{"compound": "InTaS2", "space_group": "P-6m2", "method": "MACE-MPA-0 (machine-learned potential)", "cell volume (Z = 1) [Å³]": 87.18, "volume per atom [Å³]": 21.80}
{"compound": "cobalt sulfate (CoSO4)", "space_group": "Cmcm", "method": "PBEsol+U", "unit cell volume [Å³]": 263.0, "number of atoms in the cell": 24, "volume per atom [Å³]": 10.96}
{"compound": "2H-YCuO2", "space_group": "P63/mmc", "method": "DFT (PBEsol)", "volume of the conventional unit cell (Z = 2) [Å³]": 120.4}
{"compound": "CuZr", "space_group": "R-3m", "method": "SevenNet-l3i5 (machine-learned potential)", "remark": "doubtful: it relaxed to a cell whose proportions differ from the given one's by over 8%", "unit cell volume (hexagonal axes) [Å³]": 112.3, "number of atoms in the cell": 6}
{"compound": "EuSO4·H2O", "space_group": "P1", "method": "r2SCAN meta-GGA", "unit cell volume [Å³]": 106.7, "number of atoms in the cell": 9}
{"compound": "TaNbC2", "space_group": "P-6m2", "method": "DFT (PBE)", "volume of the unit cell [Å³]": 52.67, "number of formula units Z": 1, "volume per atom [Å³]": 13.17}
{"compound": "In2La2BaS7", "space_group": "Pbam", "method": "MS2", "volume of the conventional unit cell [Å³]": 589.2, "number of formula units Z": 2}
{"compound": "Ge3WN6", "space_group": "P3m1", "method": "r2SCAN meta-GGA", "unit cell volume (30 atoms) [Å³]": 355.2}
{"compound": "ZrLi2Cs2Te4", "space_group": "C222", "method": "r2SCAN+rVV10", "conventional cell volume [Å³]": 671.0, "number of formula units Z": 2}
{"compound": "BiC3N3H6S6", "space_group": "P-1", "method": "r2SCAN+rVV10", "unit cell volume [Å³]": 573.0, "number of atoms in the cell": 38}
{"compound": "Ta2Nb3MoC6", "space_group": "P3m1", "method": "DFT (PBEsol)", "cell volume V [Å³]": 130.1, "number of atoms in the cell": 12}
{"compound": "BaCd(CO3)2", "space_group": "R-3", "method": "r2SCAN meta-GGA", "unit cell volume (hexagonal axes, 30 atoms) [Å³]": 416.7}
{"compound": "Ga2Au3Pd3Sr2", "space_group": "C2/m", "method": "MACE-MPA-0 (machine-learned potential)", "cell volume V [Å³]": 431.8, "number of atoms in the cell": 20}
{"compound": "anti-Ruddlesden-Popper Ba4Sb2O", "space_group": "I4/mmm", "method": "MACE-MPA-0 (machine-learned potential)", "cell volume (Z = 2) [Å³]": 520.5}
{"compound": "Ga4La", "space_group": "I4/mmm", "method": "DFT (PBEsol)", "cell volume V (Z = 2) [Å³]": 199.2}
{"compound": "4H-lead iodide", "method": "r2SCAN+D3(BJ)", "unit cell volume [Å³]": 258.2, "number of atoms in the cell": 6}
{"compound": "ScZn2LiO4", "space_group": "I-42m", "method": "r2SCAN meta-GGA", "unit cell volume (Z = 2) [Å³]": 190.7}
{"compound": "Pb5SnSeTe5", "space_group": "Pm", "method": "DFT (PBEsol)", "volume of the unit cell [Å³]": 386.1, "number of formula units Z": 1}
{"compound": "In2CdSiO6", "space_group": "R-3", "method": "PBEsol+D3", "cell volume V (hexagonal axes, Z = 3) [Å³]": 340.3}
{"compound": "PbHgSeTe", "space_group": "R3m", "method": "DFT (PBEsol)", "volume of the unit cell (hexagonal axes) [Å³]": 432.3, "number of formula units Z": 3}
{"compound": "In3Ag2AsS4", "space_group": "Cmc21", "method": "r2SCAN meta-GGA", "conventional cell volume [Å³]": 1015, "number of formula units Z": 4}
{"compound": "PdCo4Fe", "space_group": "P2/m", "method": "N12", "cell volume V (6 atoms) [Å³]": 68.70}
{"compound": "SrWO4", "space_group": "I41/amd", "method": "DFT (PBE)", "volume of the conventional unit cell (Z = 4) [Å³]": 418.3, "volume per atom [Å³]": 17.43}
{"compound": "Cr2Ta", "space_group": "P63/mmc", "method": "r2SCAN+rVV10", "unit cell volume (12 atoms) [Å³]": 163.0}
{"compound": "CuBaAs2O7", "space_group": "P21/c", "method": "r2SCAN meta-GGA", "cell volume (Z = 4) [Å³]": 641.5}
{"compound": "Ga4Te2SeS", "space_group": "R3m", "method": "vdW-DF-C09", "conventional cell volume (hexagonal axes) [Å³]": 641.7, "number of formula units Z": 3, "volume per atom [Å³]": 26.74}
{"compound": "silver bismuth sulfide (AgBiS2)", "space_group": "R3m", "method": "optPBE-vdW", "unit-cell volume (hexagonal axes) [Å³]": 337.7, "number of formula units Z": 3}
{"compound": "SnAl2O5", "space_group": "Cmcm", "method": "r2SCAN meta-GGA", "unit cell volume (32 atoms) [Å³]": 350.1}
{"compound": "Cd8NbTi", "space_group": "P4/m", "method": "r2SCAN meta-GGA", "remark": "doubtful", "unit cell volume [Å³]": 206.7, "number of formula units Z": 1}
{"compound": "In2SnS5", "space_group": "P1", "method": "DFT-LDA", "volume of the conventional unit cell [Å³]": 216.4, "number of atoms in the cell": 8, "volume per atom [Å³]": 27.05}
{"compound": "BaKB5O9", "space_group": "P21/c", "method": "DFT (PBEsol)", "unit cell volume [Å³]": 795.5, "number of formula units Z": 4}
{"compound": "Bi2MgEu", "space_group": "I4/mmm", "method": "SevenNet-0 (machine-learned potential)", "unit cell volume [Å³]": 491.2, "number of formula units Z": 4, "volume per atom [Å³]": 30.70}